Simulation summary

Sn$_{2}$PtPdS$_{8}$ (P$\bar{1}$) by r2SCAN+D3(BJ) => average distance from Pt to its 6 nearest neighbors 2.393 Å